PBEsol, harmonic predicts that Y3Ni4Zn2 (Amm2) (element: Zn) has a one-dimensional root mean square displacement of zinc atoms at 298 K (PBEsol) of 0.094 Å.